Calculated properties

We ran HSE06+D3 on orthorhombic Cl in Cmce (at 3 GPa) and found that its longest Cl bond length in the first coordination shell is 1.970 Å and its volumetric strain is -24.78 %.